At the GGA-PBEsol level, MgTi2O4 (Cmcm, orthorhombic) shows a volume of the conventional unit cell (28 atoms) of 270.0 Å³.

According to DFT-LDA, LaSiAl3 (I4mm) has a unit cell volume (Z = 2) of 192.6 Å³.